Mg10Hg2B18O39 [Cm] | DFT-HSE06 | calculated band gap: 4.97 eV
BiInSe₃ [R3m, no. 160], Se on the Bi site (SeBi) | r2SCAN+rVV10 with HSE06 band edges | 0–0 transition energy for hole capture starting from charge state 0: 0.62 eV | E_rel (h⁺ capture at q = 0): 0.49 eV | mean phonon energy E_ph for capture of a hole by the 0 charge state: 9 meV | lower-bound Huang-Rhys factor for capture of a hole by the defect with charge 0: 53.7 | classical nonradiative hole-trapping barrier (defect charge 0 before capture): 0.01 eV